Computed values

r2SCAN run on WSr₃O₆ (P2₁/c, #14) finished: total (electronic + ionic) dielectric constant = 20
r²SCAN+rVV10 run on Cu(NO₃)₂·6H₂O (P1̄, #2) finished: stiffness matrix element C11 = 49.0 GPa, stiffness matrix element C12 = 27.8 GPa, stiffness matrix element C13 = 7.7 GPa, stiffness matrix element C22 = 79.6 GPa, stiffness matrix element C23 = 16.6 GPa, stiffness matrix element C33 = 35.6 GPa